Simulation summary

Within r²SCAN, a C interstitial in La₂ZnO₄ (Pnma, #62) (remark: with the framework broken) is found to have an E_bind (single C interstitial) of -3.31 eV.
Within r²SCAN+rVV10, YH₂ (111) (Fm3̄m) on a Te₂O₅ (001) (P2₁) substrate is found to have a minimum distance across the interface d_min of 2.14 Å and an interface dipole potential step ΔV of -2.63 eV.
A self-trapped hole in SiSe2 (I4/mcm) was studied in r²SCAN+rVV10 (remark: no self-trapped carrier was found), where its polaron stabilization energy equals 0.00 eV.
MgNi₆Al₅ (Immm, #71) was studied in r²SCAN, where its bandwidth of hyperbolic dispersion equals 0.00 eV and its mean imaginary part of the interband dielectric function from 800 to 2500 nm equals 6.6.
MgTi₁₁O₂₀ (Pm, #6) was studied in r²SCAN+U, where its saturation magnetization equals 0.031 T.
Within r²SCAN, TbScS₃ (Pnma, #62) is found to have a density of states effective mass for electrons of 2.5 m₀, an effective density of states in the conduction band at 300 K of 9.7e+19 per cm³, an energy separation between the two lowest conduction bands of 0.00 eV, a m_h* of 0.65 m₀, a hole DOS mass m_dh of 0.86 m₀ and a hole effective density of states (Nv) at 300 K of 2e+19 per cm³.
Within r²SCAN, Si on the Zn site complexed with N on the O site in zincite (zinc(II) oxide) is found to have an E_bind ((N_O–Si_Zn)⁺¹ formed from N_O⁻¹ + Si_Zn⁺², positive = bound) of 1.60 eV.
V₂Ir₃Ga (P4/mmm, #123) was studied in r²SCAN (remark: without LO-TO splitting), where its highest phonon wavenumber at q = 0 (without LO–TO splitting) equals 320 1/cm.